Simulation summary

Formula  Symmetry  Method  Result
B4NbY  Immm, #71  DFT (r2SCAN)  per-atom electron population of the occupied Y(4d) states 2.2; occupied Y 4d band center relative to the Fermi level -4.06 eV; per-atom electron population of the occupied Nb(4d) states 3.9; occupied Nb 4d band center relative to the Fermi level -3.29 eV; per-atom electron population of the occupied B(2p) states 2.4; occupied B 2p band center relative to the Fermi level -4.49 eV
Ag5AuSn  C2/c, #15  DFT (r2SCAN)  per-atom electron population of the occupied Ag(4d) states 9.9; occupied Ag 4d band center relative to the Fermi level -4.89 eV; per-atom electron population of the occupied Au(5d) states 9.8; occupied Au 5d band center relative to the Fermi level -4.15 eV; per-atom electron population of the occupied Sn(5s) states 1.7; occupied Sn 5s band center relative to the Fermi level -7.34 eV
YbAl2Si2O8  P-3c1  DFT (r2SCAN)  per-atom electron population of the occupied Yb(5d) states 0.7; occupied Yb 5d band center relative to the Fermi level -8.20 eV; occupied Yb 4f band center relative to the Fermi level -0.05 eV; per-atom electron population of the occupied Al(3p) states 0.7; occupied Al 3p band center relative to the Fermi level -8.96 eV
C9H10BrNO  Cc, #9  r2SCAN+rVV10  per-atom electron population of the occupied C(2p) states 2.8; barycentre of the filled part of the C 2p band referenced to the valence band edge Ev -4.73 eV; per-atom electron population of the occupied H(1s) states 0.7; barycentre of the filled part of the H 1s band referenced to the valence band edge Ev -5.32 eV; per-atom electron population of the occupied O(2p) states 4.8; barycentre of the filled part of the O 2p band referenced to the valence band edge Ev -2.73 eV
Y3C2  R-3c  DFT (r2SCAN)  per-atom electron population of the occupied Y(4d) states 1.9; per-atom electron population of the occupied C(2p) states 3.4; occupied C 2p band center relative to the Fermi level -1.89 eV
InTaTi6  R-3m, #166  DFT (r2SCAN)  per-atom electron population of the occupied In(5p) states 3.0; occupied In 5p band center relative to the Fermi level -2.31 eV
La6Si2Sb  Immm  DFT (r2SCAN)  per-atom electron population of the occupied La(5d) states 2.2; occupied La 5d band center relative to the Fermi level -1.46 eV; per-atom electron population of the occupied La(4f) states 0.1; occupied La 4f band center relative to the Fermi level -1.26 eV; per-atom electron population of the occupied Si(3p) states 2.8; occupied Si 3p band center relative to the Fermi level -2.19 eV
CrNb2S4Se2  Pm, #6  r2SCAN+rVV10  per-atom electron population of the occupied Cr(3d) states 4.9; occupied Cr 3d band center relative to the Fermi level -2.30 eV; per-atom electron population of the occupied Nb(4d) states 4.0; per-atom electron population of the occupied Se(4p) states 4.3; occupied Se 4p band center relative to the Fermi level -3.01 eV; per-atom electron population of the occupied S(3p) states 4.4